Simulation summary

PBEsol gives GaSc₂YN₄ in Pmm2, orthorhombic (remark: without LO-TO splitting) a top zone-centre optical mode of 625 cm⁻¹. HSE06+D3(BJ) predicts that C₂H₃AuClN in P2₁/m, monoclinic (remark: without LO-TO splitting) has a top zone-centre optical mode of 3149 cm⁻¹.